At the r²SCAN+SOC level, electrons as charge carriers in NiMgSrH4 (P2_13) shows a Seebeck coefficient S at T = 300 K and doping concentration 1e+18 cm⁻³ of -711 μV K⁻¹, a Seebeck coefficient S at T = 300 K and doping concentration 1e+19 cm⁻³ of -512 μV K⁻¹, a Seebeck coefficient S at T = 300 K and doping concentration 1e+20 cm⁻³ of -315 μV K⁻¹ and a Seebeck coefficient S at T = 300 K and doping concentration 1e+21 cm⁻³ of -129 μV K⁻¹.

At the r²SCAN+SOC level, electrons as charge carriers in GaHg2CuSe4 (I-42m) (remark: The undoped crystal's own electrons and holes change the coefficient by 10 μV/K or more up to 10¹⁸ per cm³ at 300 K, up to 10¹⁹ at 600 K and up to 10¹⁹ at 900 K, and the second set's often at heavier doping and lower temperature too. Those values hang on the gap, and on giving electrons and holes the same relaxation time. r2SCAN can close a real gap) shows a Seebeck coefficient S at T = 300 K and doping concentration 1e+18 cm⁻³ of -80 μV K⁻¹ and a Seebeck coefficient S at T = 300 K and doping concentration 1e+19 cm⁻³ of -47 μV K⁻¹.

At the r²SCAN+SOC level, electrons as charge carriers in GaCd2AgS4 (I-42m) shows a Seebeck coefficient S at T = 300 K and doping concentration 1e+18 cm⁻³ of -268 μV K⁻¹, a Seebeck coefficient S at T = 300 K and doping concentration 1e+19 cm⁻³ of -103 μV K⁻¹ and a Seebeck coefficient S at T = 300 K and doping concentration 1e+20 cm⁻³ of -28 μV K⁻¹.

According to r²SCAN+SOC, electrons as charge carriers in Ru5Nb3B2 (P4/mbm) (remark: The undoped crystal's own electrons and holes change the coefficient by 10 μV/K or more up to 10²¹ per cm³ at 300 K, up to 10²¹ at 600 K and up to 10²¹ at 900 K, and the second set's often at heavier doping and lower temperature too. Those values, of which some even have their sign reversed, hang on the overlap, and on giving electrons and holes the same relaxation time. r2SCAN can close a real gap) has a Seebeck coefficient S at T = 300 K and doping concentration 1e+18 cm⁻³ of 7 μV K⁻¹, a Seebeck coefficient S at T = 300 K and doping concentration 1e+19 cm⁻³ of 7 μV K⁻¹, a Seebeck coefficient S at T = 300 K and doping concentration 1e+20 cm⁻³ of 7 μV K⁻¹ and a Seebeck coefficient S at T = 300 K and doping concentration 1e+21 cm⁻³ of 3 μV K⁻¹.

According to HSE06+SOC, electrons as charge carriers in benitoite-type BaSi4O9 has a Seebeck coefficient S at T = 300 K and doping concentration 1e+18 cm⁻³ of -430 μV K⁻¹, a Seebeck coefficient S at T = 300 K and doping concentration 1e+19 cm⁻³ of -238 μV K⁻¹, a Seebeck coefficient S at T = 300 K and doping concentration 1e+20 cm⁻³ of -84 μV K⁻¹ and a Seebeck coefficient S at T = 300 K and doping concentration 1e+21 cm⁻³ of -30 μV K⁻¹.

At the HSE06+SOC level, hole-type charge carriers in Hf2La2O5S2 (I4/mmm) shows a Seebeck coefficient S at T = 300 K and doping concentration 1e+18 cm⁻³ of 495 μV K⁻¹, a Seebeck coefficient S at T = 300 K and doping concentration 1e+19 cm⁻³ of 299 μV K⁻¹, a Seebeck coefficient S at T = 300 K and doping concentration 1e+20 cm⁻³ of 125 μV K⁻¹ and a Seebeck coefficient S at T = 300 K and doping concentration 1e+21 cm⁻³ of 34 μV K⁻¹.

According to r²SCAN+SOC, hole-type charge carriers in beta-zinc pyrophosphate (C2/m) has a Seebeck coefficient S at T = 300 K and doping concentration 1e+18 cm⁻³ of 567 μV K⁻¹, a Seebeck coefficient S at T = 300 K and doping concentration 1e+19 cm⁻³ of 369 μV K⁻¹, a Seebeck coefficient S at T = 300 K and doping concentration 1e+20 cm⁻³ of 181 μV K⁻¹ and a Seebeck coefficient S at T = 300 K and doping concentration 1e+21 cm⁻³ of 50 μV K⁻¹.

According to r²SCAN+SOC, electrons in AgBiO3 (R-3) (remark: The undoped crystal's own electrons and holes change the coefficient by 10 μV/K or more up to 10²⁰ per cm³ at 300 K, up to 10²⁰ at 600 K and up to 10²⁰ at 900 K, and the second set's often at heavier doping and lower temperature too. Those values hang on the overlap, and on giving electrons and holes the same relaxation time. r2SCAN can close a real gap. HSE06 gives these bands no gap) has a Seebeck coefficient S at T = 300 K and doping concentration 1e+18 cm⁻³ of -20 μV K⁻¹, a Seebeck coefficient S at T = 300 K and doping concentration 1e+19 cm⁻³ of -21 μV K⁻¹, a Seebeck coefficient S at T = 300 K and doping concentration 1e+20 cm⁻³ of -30 μV K⁻¹ and a Seebeck coefficient S at T = 300 K and doping concentration 1e+21 cm⁻³ of -13 μV K⁻¹.

At the r²SCAN+SOC level, electrons as charge carriers in selenium monosulfide (P1) shows a Seebeck coefficient S at T = 300 K and doping concentration 1e+18 cm⁻³ of -562 μV K⁻¹, a Seebeck coefficient S at T = 300 K and doping concentration 1e+19 cm⁻³ of -365 μV K⁻¹, a Seebeck coefficient S at T = 300 K and doping concentration 1e+20 cm⁻³ of -181 μV K⁻¹ and a Seebeck coefficient S at T = 300 K and doping concentration 1e+21 cm⁻³ of -70 μV K⁻¹.

At the HSE06+SOC level, holes in Ba3Sc(CO3)F7 (Cmcm) (remark: The holes are so heavy that they may hop rather than move in bands, which the calculation assumes) shows a Seebeck coefficient S at T = 300 K and doping concentration 1e+18 cm⁻³ of 770 μV K⁻¹, a Seebeck coefficient S at T = 300 K and doping concentration 1e+19 cm⁻³ of 571 μV K⁻¹, a Seebeck coefficient S at T = 300 K and doping concentration 1e+20 cm⁻³ of 372 μV K⁻¹ and a Seebeck coefficient S at T = 300 K and doping concentration 1e+21 cm⁻³ of 171 μV K⁻¹.

At the r²SCAN+SOC level, electrons as charge carriers in BaGeSi3O9 (P-6c2) shows a Seebeck coefficient S at T = 300 K and doping concentration 1e+18 cm⁻³ of -417 μV K⁻¹, a Seebeck coefficient S at T = 300 K and doping concentration 1e+19 cm⁻³ of -225 μV K⁻¹ and a Seebeck coefficient S at T = 300 K and doping concentration 1e+20 cm⁻³ of -73 μV K⁻¹.

At the HSE06+SOC level, hole-type charge carriers in ZrAg2BaS4 (I222) shows a Seebeck coefficient S at T = 300 K and doping concentration 1e+18 cm⁻³ of 378 μV K⁻¹, a Seebeck coefficient S at T = 300 K and doping concentration 1e+19 cm⁻³ of 190 μV K⁻¹ and a Seebeck coefficient S at T = 300 K and doping concentration 1e+20 cm⁻³ of 58 μV K⁻¹.

At the r²SCAN+SOC level, electrons as charge carriers in ZnCdTeSe (R3m) shows a Seebeck coefficient S at T = 300 K and doping concentration 1e+18 cm⁻³ of -217 μV K⁻¹, a Seebeck coefficient S at T = 300 K and doping concentration 1e+19 cm⁻³ of -74 μV K⁻¹ and a Seebeck coefficient S at T = 300 K and doping concentration 1e+20 cm⁻³ of -22 μV K⁻¹.

At the r²SCAN+SOC level, electrons as charge carriers in Bi2Pb2Se5 (P-3m1) (remark: The undoped crystal's own electrons and holes change the coefficient by 10 μV/K or more up to 10¹⁹ per cm³ at 600 K and up to 10¹⁹ at 900 K, and the second set's often at heavier doping and lower temperature too. Those values, of which some even have their sign reversed, hang on the gap, and on giving electrons and holes the same relaxation time. r2SCAN usually makes a gap too narrow. HSE06 gives these bands a gap of 0.30 eV) shows a Seebeck coefficient S at T = 300 K and doping concentration 1e+18 cm⁻³ of -257 μV K⁻¹, a Seebeck coefficient S at T = 300 K and doping concentration 1e+19 cm⁻³ of -112 μV K⁻¹ and a Seebeck coefficient S at T = 300 K and doping concentration 1e+20 cm⁻³ of -42 μV K⁻¹.

At the r²SCAN+SOC level, electrons as charge carriers in CdAg2SiTeSe3 (Cm) (remark: The undoped crystal's own electrons and holes change the coefficient by 10 μV/K or more up to 10¹⁸ per cm³ at 900 K, and the second set's often at heavier doping and lower temperature too. Those values hang on the gap, and on giving electrons and holes the same relaxation time. r2SCAN usually makes a gap too narrow. HSE06 gives these bands a gap of 1.20 eV) shows a Seebeck coefficient S at T = 300 K and doping concentration 1e+18 cm⁻³ of -228 μV K⁻¹, a Seebeck coefficient S at T = 300 K and doping concentration 1e+19 cm⁻³ of -81 μV K⁻¹ and a Seebeck coefficient S at T = 300 K and doping concentration 1e+20 cm⁻³ of -24 μV K⁻¹.

At the r²SCAN+SOC level, hole-type charge carriers in PdCsCl3 (Ibam) (remark: The undoped crystal's own electrons and holes change the coefficient by 10 μV/K or more up to 10¹⁸ per cm³ at 900 K, and the second set's often at heavier doping and lower temperature too. Those values hang on the gap, and on giving electrons and holes the same relaxation time. r2SCAN usually makes a gap too narrow. HSE06 gives these bands a gap of 3.05 eV; The holes are so heavy that they may hop rather than move in bands, which the calculation assumes) shows a Seebeck coefficient S at T = 300 K and doping concentration 1e+18 cm⁻³ of 693 μV K⁻¹, a Seebeck coefficient S at T = 300 K and doping concentration 1e+19 cm⁻³ of 494 μV K⁻¹, a Seebeck coefficient S at T = 300 K and doping concentration 1e+20 cm⁻³ of 297 μV K⁻¹ and a Seebeck coefficient S at T = 300 K and doping concentration 1e+21 cm⁻³ of 108 μV K⁻¹.

At the HSE06+SOC level, holes in Sr2InTaO6 (P21/c) shows a Seebeck coefficient S at T = 300 K and doping concentration 1e+18 cm⁻³ of 745 μV K⁻¹, a Seebeck coefficient S at T = 300 K and doping concentration 1e+19 cm⁻³ of 547 μV K⁻¹, a Seebeck coefficient S at T = 300 K and doping concentration 1e+20 cm⁻³ of 352 μV K⁻¹ and a Seebeck coefficient S at T = 300 K and doping concentration 1e+21 cm⁻³ of 168 μV K⁻¹.

According to r²SCAN+SOC, electrons in CdPdF6 (R-3) has a Seebeck coefficient S at T = 300 K and doping concentration 1e+18 cm⁻³ of -764 μV K⁻¹, a Seebeck coefficient S at T = 300 K and doping concentration 1e+19 cm⁻³ of -565 μV K⁻¹, a Seebeck coefficient S at T = 300 K and doping concentration 1e+20 cm⁻³ of -367 μV K⁻¹ and a Seebeck coefficient S at T = 300 K and doping concentration 1e+21 cm⁻³ of -175 μV K⁻¹.

At the HSE06+SOC level, electrons as charge carriers in SrAs2O6 (P6_3/mcm) shows a Seebeck coefficient S at T = 300 K and doping concentration 1e+18 cm⁻³ of -396 μV K⁻¹, a Seebeck coefficient S at T = 300 K and doping concentration 1e+19 cm⁻³ of -205 μV K⁻¹ and a Seebeck coefficient S at T = 300 K and doping concentration 1e+20 cm⁻³ of -66 μV K⁻¹.

According to HSE06+SOC, hole-type charge carriers in AlZn2O2N (Cmc2_1) has a Seebeck coefficient S at T = 300 K and doping concentration 1e+18 cm⁻³ of 582 μV K⁻¹, a Seebeck coefficient S at T = 300 K and doping concentration 1e+19 cm⁻³ of 385 μV K⁻¹, a Seebeck coefficient S at T = 300 K and doping concentration 1e+20 cm⁻³ of 197 μV K⁻¹ and a Seebeck coefficient S at T = 300 K and doping concentration 1e+21 cm⁻³ of 85 μV K⁻¹.

According to HSE06+SOC, electrons as charge carriers in SnAgY (P6_3mc) has a Seebeck coefficient S at T = 300 K and doping concentration 1e+18 cm⁻³ of -13 μV K⁻¹, a Seebeck coefficient S at T = 300 K and doping concentration 1e+19 cm⁻³ of -13 μV K⁻¹, a Seebeck coefficient S at T = 300 K and doping concentration 1e+20 cm⁻³ of -13 μV K⁻¹ and a Seebeck coefficient S at T = 300 K and doping concentration 1e+21 cm⁻³ of -13 μV K⁻¹.

According to r²SCAN+SOC, hole-type charge carriers in ScPSe4 (P-1) (remark: The undoped crystal's own electrons and holes change the coefficient by 10 μV/K or more up to 10¹⁸ per cm³ at 900 K, and the second set's often at heavier doping and lower temperature too. Those values hang on the gap, and on giving electrons and holes the same relaxation time. r2SCAN usually makes a gap too narrow. HSE06 gives these bands a gap of 1.72 eV) has a Seebeck coefficient S at T = 300 K and doping concentration 1e+18 cm⁻³ of 616 μV K⁻¹, a Seebeck coefficient S at T = 300 K and doping concentration 1e+19 cm⁻³ of 418 μV K⁻¹, a Seebeck coefficient S at T = 300 K and doping concentration 1e+20 cm⁻³ of 224 μV K⁻¹ and a Seebeck coefficient S at T = 300 K and doping concentration 1e+21 cm⁻³ of 60 μV K⁻¹.

According to r²SCAN+SOC, hole-type charge carriers in SnInCuS4 (Imma) (remark: The undoped crystal's own electrons and holes change the coefficient by 10 μV/K or more up to 10¹⁸ per cm³ at 600 K and up to 10¹⁹ at 900 K, and the second set's often at heavier doping and lower temperature too. Those values, of which some even have their sign reversed, hang on the gap, and on giving electrons and holes the same relaxation time. r2SCAN usually makes a gap too narrow. HSE06 gives these bands a gap of 1.32 eV) has a Seebeck coefficient S at T = 300 K and doping concentration 1e+18 cm⁻³ of 722 μV K⁻¹, a Seebeck coefficient S at T = 300 K and doping concentration 1e+19 cm⁻³ of 524 μV K⁻¹, a Seebeck coefficient S at T = 300 K and doping concentration 1e+20 cm⁻³ of 328 μV K⁻¹ and a Seebeck coefficient S at T = 300 K and doping concentration 1e+21 cm⁻³ of 139 μV K⁻¹.

At the HSE06+SOC level, hole-type charge carriers in SnGa2Te (I-42d) shows a Seebeck coefficient S at T = 300 K and doping concentration 1e+18 cm⁻³ of 414 μV K⁻¹, a Seebeck coefficient S at T = 300 K and doping concentration 1e+19 cm⁻³ of 223 μV K⁻¹, a Seebeck coefficient S at T = 300 K and doping concentration 1e+20 cm⁻³ of 80 μV K⁻¹ and a Seebeck coefficient S at T = 300 K and doping concentration 1e+21 cm⁻³ of 33 μV K⁻¹.

At the HSE06+SOC level, hole-type charge carriers in chalcopyrite silver aluminum sulfide (I-42d) shows a Seebeck coefficient S at T = 300 K and doping concentration 1e+18 cm⁻³ of 743 μV K⁻¹, a Seebeck coefficient S at T = 300 K and doping concentration 1e+19 cm⁻³ of 545 μV K⁻¹, a Seebeck coefficient S at T = 300 K and doping concentration 1e+20 cm⁻³ of 349 μV K⁻¹ and a Seebeck coefficient S at T = 300 K and doping concentration 1e+21 cm⁻³ of 163 μV K⁻¹.

According to HSE06, hole-type charge carriers in SnAgTm (P6_3mc) has a Seebeck coefficient S at T = 300 K and doping concentration 1e+18 cm⁻³ of -11 μV K⁻¹, a Seebeck coefficient S at T = 300 K and doping concentration 1e+19 cm⁻³ of -11 μV K⁻¹, a Seebeck coefficient S at T = 300 K and doping concentration 1e+20 cm⁻³ of -11 μV K⁻¹ and a Seebeck coefficient S at T = 300 K and doping concentration 1e+21 cm⁻³ of 5 μV K⁻¹.

At the r²SCAN+SOC level, hole-type charge carriers in CuBaSi2P3 (P2_1/m) (remark: The undoped crystal's own electrons and holes change the coefficient by 10 μV/K or more up to 10¹⁸ per cm³ at 900 K, and the second set's often at heavier doping and lower temperature too. Those values hang on the gap, and on giving electrons and holes the same relaxation time. r2SCAN usually makes a gap too narrow. HSE06 gives these bands a gap of 1.13 eV) shows a Seebeck coefficient S at T = 300 K and doping concentration 1e+18 cm⁻³ of 458 μV K⁻¹, a Seebeck coefficient S at T = 300 K and doping concentration 1e+19 cm⁻³ of 264 μV K⁻¹, a Seebeck coefficient S at T = 300 K and doping concentration 1e+20 cm⁻³ of 102 μV K⁻¹ and a Seebeck coefficient S at T = 300 K and doping concentration 1e+21 cm⁻³ of 27 μV K⁻¹.

According to HSE06+SOC, hole-type charge carriers in ordered Cs0.4Li0.6I (C2/m) has a Seebeck coefficient S at T = 300 K and doping concentration 1e+18 cm⁻³ of 509 μV K⁻¹, a Seebeck coefficient S at T = 300 K and doping concentration 1e+19 cm⁻³ of 314 μV K⁻¹, a Seebeck coefficient S at T = 300 K and doping concentration 1e+20 cm⁻³ of 142 μV K⁻¹ and a Seebeck coefficient S at T = 300 K and doping concentration 1e+21 cm⁻³ of 41 μV K⁻¹.

At the r²SCAN+SOC level, hole-type charge carriers in AgSrAsO4 (Cmcm) shows a Seebeck coefficient S at T = 300 K and doping concentration 1e+18 cm⁻³ of 671 μV K⁻¹, a Seebeck coefficient S at T = 300 K and doping concentration 1e+19 cm⁻³ of 473 μV K⁻¹, a Seebeck coefficient S at T = 300 K and doping concentration 1e+20 cm⁻³ of 280 μV K⁻¹ and a Seebeck coefficient S at T = 300 K and doping concentration 1e+21 cm⁻³ of 118 μV K⁻¹.

According to r²SCAN+SOC, holes in RhSbAs (P21/c) (remark: The undoped crystal's own electrons and holes change the coefficient by 10 μV/K or more up to 10¹⁹ per cm³ at 600 K and up to 10²⁰ at 900 K, and the second set's often at heavier doping and lower temperature too. Those values hang on the gap, and on giving electrons and holes the same relaxation time. r2SCAN usually makes a gap too narrow. HSE06 gives these bands a gap of 0.59 eV) has a Seebeck coefficient S at T = 300 K and doping concentration 1e+18 cm⁻³ of 551 μV K⁻¹, a Seebeck coefficient S at T = 300 K and doping concentration 1e+19 cm⁻³ of 356 μV K⁻¹, a Seebeck coefficient S at T = 300 K and doping concentration 1e+20 cm⁻³ of 180 μV K⁻¹ and a Seebeck coefficient S at T = 300 K and doping concentration 1e+21 cm⁻³ of 60 μV K⁻¹.

At the HSE06+SOC level, electrons as charge carriers in chalcopyrite lithium indium diselenide shows a Seebeck coefficient S at T = 300 K and doping concentration 1e+18 cm⁻³ of -314 μV K⁻¹, a Seebeck coefficient S at T = 300 K and doping concentration 1e+19 cm⁻³ of -137 μV K⁻¹ and a Seebeck coefficient S at T = 300 K and doping concentration 1e+20 cm⁻³ of -38 μV K⁻¹.

According to r²SCAN+SOC, electrons in CaBiO(CO3)F (Pcca) has a Seebeck coefficient S at T = 300 K and doping concentration 1e+18 cm⁻³ of -490 μV K⁻¹, a Seebeck coefficient S at T = 300 K and doping concentration 1e+19 cm⁻³ of -292 μV K⁻¹, a Seebeck coefficient S at T = 300 K and doping concentration 1e+20 cm⁻³ of -107 μV K⁻¹ and a Seebeck coefficient S at T = 300 K and doping concentration 1e+21 cm⁻³ of -26 μV K⁻¹.